Calculated properties

Compound	Space group	Functional	Result
TlSc₃(BO₃)₄	R32	r2SCAN meta-GGA	mh (∥ ab) 5.0 m0; hole effective mass along the c axis 7.1 m0
MnP₂O₈	C2/c	r2SCAN+U	hole effective mass at 12 degrees from the crystallographic c direction 8.8 m0; b-axis hole mass mh,b 18 m0; mh* (12° from a*) 20 m0
x-Ca₂SiO₄	-	r2SCAN meta-GGA	hole effective mass at 3° from the a axis 9.1 m0; b-axis hole mass mh,b 22 m0; hole effective mass at 3° from the normal to the ab plane 38 m0
ScSbSe₃	P2₁/m	r2SCAN+rVV10	hole effective mass at 29° from the a axis 0.35 m0; hole effective mass at 29° from the normal to the ab plane 0.61 m0; b-axis hole mass mh,b 1.1 m0
AgRhF6	P-1	r2SCAN meta-GGA	hole effective mass at 40° from the a axis 1.3 m0; mh* (12° from b*) 4.2 m0; hole effective mass at 37 degrees from the crystallographic c direction 6.5 m0
Cs₂Au₂TiTe₄	C222	r2SCAN+rVV10	hole effective mass along [100] 0.35 m0; hole effective mass along the c axis 0.38 m0; b-axis hole mass mh,b 25 m0
KCdClF2	P4/mmm	r2SCAN meta-GGA	mh (∥ ab) 0.86 m0; hole effective mass along the c axis 1.7 m0
AgTiWO₆	C2/c	r2SCAN meta-GGA	hole effective mass mh* at 16° to the [101] axis 0.67 m0; b-axis hole mass mh,b 3.2 m0; hole effective mass mh* at 18° to the [101̄] axis 5.2 m0
Cu₃V₂O₉(O₂)	C2/m	r2SCAN meta-GGA	b-axis hole mass mh,b 2.1 m0; hole effective mass along [100] 7.6 m0
chalcopyrite BeGeN₂	-	r2SCAN meta-GGA	mh (∥ ab) 0.81 m0; hole effective mass along the c axis 0.94 m0
MgGe4V2O12	P1	r2SCAN+U	effective hole mass along a direction 2 degrees from the crystallographic b axis 6.4 m0
KBC₄N₄	I4₁/a	r2SCAN meta-GGA	mh (∥ ab) 9.3 m0; hole effective mass along the c axis 22 m0
Cs₂SrCeSe₄	P2/m	r2SCAN+rVV10	mh* (18° from a*) 0.80 m0; b-axis hole mass mh,b 1.0 m0; hole effective mass at 18 degrees from the crystallographic c direction 1.2 m0
Zn₃Fe₃(AsO₄)₄	P2₁/c	r2SCAN+U	b-axis hole mass mh,b 28 m0
C₁₀H₂₄N₂O₄	C2/m	r2SCAN+rVV10	b-axis hole mass mh,b 2.3 m0; hole effective mass along [100] 14 m0
Ba₃YScS₆	R3̄c	r2SCAN+rVV10	mh (∥ ab) 2.6 m0; hole effective mass along the c axis 2.8 m0
Rb2PuSi3O9	P63/m	r2SCAN meta-GGA	hole effective mass along the c axis 3.1 m0
Cd2Ge2AsP3	C2	r2SCAN meta-GGA	mh* (18° from a*) 0.17 m0; b-axis hole mass mh,b 0.42 m0; hole effective mass at 18 degrees from the crystallographic c direction 0.52 m0
InAlSnF₆	Cm	r2SCAN+rVV10	mh* (10° from a*) 2.6 m0; b-axis hole mass mh,b 4.5 m0; hole effective mass at 10 degrees from the crystallographic c direction 15 m0
Tl₂HfI₂Br₄	C2/m	r2SCAN+rVV10	hole effective mass at 15° from the a axis 1.1 m0; hole effective mass at 15° from the normal to the ab plane 1.4 m0; b-axis hole mass mh,b 3.7 m0
orthorhombic BeSiN₂	Pna2₁	r2SCAN meta-GGA	hole effective mass along the c axis 1.0 m0; b-axis hole mass mh,b 2.2 m0; hole effective mass along [100] 2.6 m0
Ge(SO₄)₂·2H₂O	P2₁/c	r2SCAN+rVV10	b-axis hole mass mh,b 4.4 m0; hole effective mass perpendicular to the ab plane 7.9 m0; hole effective mass along [100] 22 m0
KZnGaCl₄	P2₁/m	r2SCAN+rVV10	hole effective mass at 5° from the normal to the ab plane 1.4 m0; b-axis hole mass mh,b 1.7 m0; hole effective mass at 5° from the a axis 3.8 m0
Sr₄BiAsO	I4mm	r2SCAN+rVV10	mh (∥ ab) 0.31 m0; hole effective mass along the c axis 12 m0